SOGGA11 run on LaGe5 (Immm) finished: unit-cell volume = 253.9 Å³, number of atoms in the cell = 12
rev-vdW-DF2 run on ReWTe4 (P-6m2) finished: cell volume = 154.1 Å³, number of atoms in the cell = 6
rVV10 run on MoSeTe (P-3m1) finished: conventional cell volume (6 atoms) = 142.6 Å³
SevenNet-0 (machine-learned potential) run on antiperovskite Mg3NSb finished: unit cell volume (Z = 1) = 84.21 Å³
HSE06 run on LuCa2F7 (Imm2) finished: volume of the conventional unit cell (Z = 2) = 245.4 Å³
MACE-MPA-0 (machine-learned potential) run on Ti2VSi2C5 (P3m1) finished: cell volume (Z = 1) = 117.3 Å³
r2SCAN run on PtTlSe (P2_13) finished: cell volume V = 266.3 Å³, number of formula units Z = 4
r2SCAN+rVV10 run on TlHgInI2 (P21/m) finished: unit cell volume (Z = 2) = 352.1 Å³
AM05 run on Mg2Cd2S3Te (Pmmm) finished: volume of the unit cell = 169.0 Å³, number of atoms in the cell = 8, volume per atom = 21.13 Å³
r2SCAN+U run on vanadium(IV) oxide (VO2) (I4/m) finished: unit cell volume (24 atoms) = 272.2 Å³
r2SCAN+rVV10 run on molybdic oxide (MoO3) (Cm) finished: cell volume (40 atoms) = 555.6 Å³
r2SCAN run on Zn2Pt2Pd3 (C2/m) finished: unit-cell volume (14 atoms) = 203.7 Å³